inverse spinel CuFe2O4 in Imma by r2SCAN0 → ΔH$_f$ -1.7 eV/atom [measured: CuFe2O4 (phase not stated): formation enthalpy = -230.69 kcal/mol (single crystal, 298 K)]